Simulation summary

PET-MAD-S 1.6 (machine-learned potential) run on Ga2ZnPo4 in Fmm2 finished: cell volume V = 922.1 Å³, number of atoms in the cell = 28, volume per atom = 32.93 Å³
HSE06 hybrid DFT run on Ag5S2Cl in C2/m finished: unit cell volume = 344.1 Å³, number of formula units Z = 2, volume per atom = 21.51 Å³
DFT (PBEsol) run on PdBi2BaO5 in P4/mbm finished: cell volume (Z = 2) = 266.3 Å³
r2SCAN meta-GGA run on AgCaSe2 in R-3m finished: cell volume (hexagonal axes, Z = 6) = 618.2 Å³, volume per atom = 25.76 Å³
r2SCAN+rVV10 run on K3TeO3F3 in R3 finished: volume of the conventional unit cell (hexagonal axes) = 500.7 Å³, number of formula units Z = 3
HSE06 hybrid DFT run on Sn2S in P63/mmc finished: unit-cell volume = 145.2 Å³, number of formula units Z = 2
HSEsol run on AuNa3S2 in R-3c finished: unit cell volume (hexagonal axes) = 823.7 Å³, number of formula units Z = 6
r2SCAN+rVV10 run on GeSnS2Te2 in P-3m1 finished: volume of the conventional unit cell = 151.5 Å³, number of formula units Z = 1
r2SCAN meta-GGA run on CsCl-type CdLa in Pm-3m finished: cell volume (Z = 1) = 60.70 Å³
MACE-MPA-0 (machine-learned potential) run on Hf3WSc3N8 in R-3m finished: cell volume V (hexagonal axes) = 534.5 Å³, number of atoms in the cell = 45, volume per atom = 11.88 Å³
r2SCAN meta-GGA run on Fe5Ir4 in I4/mmm (remark: not the ground state) finished: volume of the conventional unit cell = 238.2 Å³, number of atoms in the cell = 18
SevenNet-l3i5 (machine-learned potential) run on Al4Zn2PdNiEu2 in Amm2 finished: conventional cell volume = 390.9 Å³, number of formula units Z = 2
r2SCAN meta-GGA run on BiMgNa in P4/nmm finished: cell volume V = 173.4 Å³, number of formula units Z = 2
r2SCAN+rVV10 run on AuSrH3 in R3m finished: cell volume V (hexagonal axes) = 210.3 Å³, number of formula units Z = 3, volume per atom = 14.02 Å³
r2SCAN meta-GGA run on Be2PtZr2 in P4/mbm finished: conventional cell volume = 151.2 Å³, number of atoms in the cell = 10, volume per atom = 15.12 Å³
r2SCAN+D3(BJ) run on IrKS2 in R-3m finished: unit-cell volume (hexagonal axes) = 234.8 Å³, number of atoms in the cell = 12
r2SCAN meta-GGA run on PtSr2Rb3O6 in C2/m finished: volume of the conventional unit cell = 413.5 Å³, number of atoms in the cell = 24, volume per atom = 17.23 Å³
PET-OMat-S+D3(BJ) (machine-learned potential) run on HfO2 in Pmn21 finished: volume of the conventional unit cell = 66.51 Å³, number of formula units Z = 2
r2SCAN meta-GGA run on GaSrLiN2 in C2/m finished: unit cell volume (Z = 12) = 777.6 Å³
DFT (PBEsol) run on CuSc3Y3Si2 in P-62m finished: cell volume (9 atoms) = 195.9 Å³
DFT (PBE) run on Pb5GeSi2 in Cm finished: cell volume V (16 atoms) = 554.4 Å³, volume per atom = 34.65 Å³
RPBE run on Ru3Mo in Fm-3m finished: cell volume V = 238.8 Å³, number of formula units Z = 4
r2SCAN meta-GGA run on MnCuSrTe3 in P21/m finished: volume of the unit cell = 337.0 Å³, number of atoms in the cell = 12
DFT (PBEsol) run on Zn2NiFe in P4/mmm finished: unit cell volume = 47.06 Å³, number of atoms in the cell = 4, volume per atom = 11.77 Å³